Task: estimate the r2SCAN result for Sc5Zr5Bi6 in Amm2.
Answer: shear modulus 38.6 GPa, Young's modulus 101 GPa, Poisson ratio 0.30, density 8.29 g/cm³, hydrostatic bulk modulus 84.7 GPa and universal anisotropy index 0.47

Q: What does HSE06 give for cubic silicon pyrophosphate in Pa$\bar{3}$?
A: The calculated band gap is 7.97 eV.

Task: estimate the r2SCAN+U result for MnCrSnO$_6$ in P4$_2$nm.
Answer: mean electron mass 16.00 electron masses

Task: estimate the HSE06 result for Cs$_4$RbNp$_3$O$_{12}$ in Immm.
Answer: calculated band gap 2.75 eV

Q: What does rev-vdW-DF2 give for WMoS$_3$Se in P3m1 (uniaxially strained by +2.4% along [0001])?
A: The volume is 19.0 Å³ per atom.

Q: What does r2SCAN+D4 give for ZrNbTe$_4$ in C2/m?
A: The shear modulus is 20 GPa and the Young's modulus is 48 GPa.

Q: What does r2SCAN give for a neutral Mo vacancy (V$_{Mo}$) in In$_6$MoO$_{12}$ in R$\bar{3}$ (Mo-rich growth conditions)?
A: The change of net moment is 0.0 μB.

Task: estimate the HSE06 with spin–orbit coupling result for BiAsSe$_3$ in P2$_1$/m.
Answer: undoped conductivity over relaxation time (third, 300 K) 0.0017 ×10¹⁸ per Ω m s, undoped conductivity over relaxation time (third, 600 K) 0.12 ×10¹⁸ per Ω m s and undoped conductivity over relaxation time (third, 900 K) 0.70 ×10¹⁸ per Ω m s

Q: What does r2SCAN+rVV10 give for amorphous Hf48Y20Al17La15 oxynitride with 50% N (remark: a learned potential made the glass)?
A: The density is 7.34 g/cm³.

Q: What does MACE-MPA-0+D3(BJ) (machine-learned potential) give for Pb$_2$AuI$_7$ in P$\bar{1}$?
A: The shear modulus (Hill average) is 7.47 GPa, the Young's modulus (Hill average) is 19.20 GPa, the Poisson's ratio (Hill average) is 0.285, the longitudinal speed of sound in a polycrystal is 1.971 km/s, the transverse speed of sound in a polycrystal is 1.080 km/s and the elastic Debye temperature is 105.8 K.

Q: What does PBEsol give for Sr$_2$Ca$_2$Mg$_2$AsP$_3$ in Cm (+0.75% shear deformation between [001] and [010])?
A: The lowest optical phonon at the zone centre (negative if imaginary) is 81.84 cm⁻¹.

Task: estimate the HSE06 result for Sr2Bi2O7 in Imma.
Answer: volume 15.0 Å³ per atom